Q: What does r²SCAN give for trigonal TiRhZn in P-3m1, trigonal?
A: The resistivity times mean free path, ρλ (along c) is 25.31 10⁻¹⁶ Ω m².

Q: What does r²SCAN give for hexagonal BaPt2Zn3 in P6/mmm, hexagonal?
A: The resistivity times mean free path, ρλ (along c) is 8.132 10⁻¹⁶ Ω m².